DyKO2 (R-3m) by HSE06 hybrid DFT (remark: 4f levels left out) => computed least direct gap 5.60 eV
CdMoTeO6 (P-421m) by HSE06 hybrid DFT => computed least direct gap 4.46 eV [experiment: band gap = 3.59 eV (tetragonal)]